DFT results

rhombohedral Al2NiRu4W [R-3m, no. 166]; SevenNet-l3i5 (machine-learned potential); cell volume (hexagonal axes): 328.9 Å³; number of atoms in the cell: 24
orthorhombic Mg3SeTe2 [Immm, no. 71]; PET-OMat-S (machine-learned potential); cell volume: 296.9 Å³; number of formula units Z: 2
rhombohedral Nb2W5 [R-3m, no. 166]; PBEsol; cell volume (hexagonal axes, 21 atoms): 338.8 Å³
GaAl2P2Sb [Cm]; PET-OMat-S (machine-learned potential); cell volume (12 atoms): 283.0 Å³; volume per atom: 23.59 Å³
rhombohedral AcInTe2 [R-3m, no. 166]; r2SCAN+rVV10; cell volume (hexagonal axes, 12 atoms): 468.8 Å³; volume per atom: 39.07 Å³
tetragonal CoLaOP [P4/nmm, no. 129]; r2SCAN; cell volume: 130.8 Å³; number of formula units Z: 2; volume per atom: 16.35 Å³
Ca2Pt3Cu [R-3m]; r2SCAN; cell volume (hexagonal axes, 18 atoms): 324.3 Å³
hexagonal ScSi2 [P6/mmm, no. 191]; r2SCAN; cell volume: 50.37 Å³; number of formula units Z: 1
monoclinic LiO3W [C2/m, no. 12]; r2SCAN+U; cell volume: 226.6 Å³; number of atoms in the cell: 20; volume per atom: 11.33 Å³
CsNaHgF6 [P3m1]; PET-MAD-S 1.6 (machine-learned potential); cell volume (9 atoms): 171.2 Å³
tetragonal Pb3RhSr [I4mm, no. 107]; r2SCAN; cell volume: 284.7 Å³; number of formula units Z: 2; volume per atom: 28.47 Å³
MgTiF6 [Fm-3m]; SevenNet-0+D3(BJ) (machine-learned potential); cell volume (Z = 4): 464.4 Å³